Computed values

| Compound | Space group | Functional | Result |
|---|---|---|---|
| Al4In2N3P3 | Cm | HSE | unit-cell volume (24 atoms) 395.1 Å³; volume per atom 16.46 Å³ |
| rutile VO2 | P42/mnm | BEEF-vdW | unit-cell volume (Z = 2) 60.46 Å³; volume per atom 10.08 Å³ |
| Cd3Mg2S5 | Imm2 | r²SCAN+D4 | unit-cell volume (20 atoms) 479.8 Å³; volume per atom 23.99 Å³ |
| NbHfPb2O6 | P4/mmm | SevenNet-0 (machine-learned potential) | unit-cell volume 141.5 Å³; number of formula units Z 1 |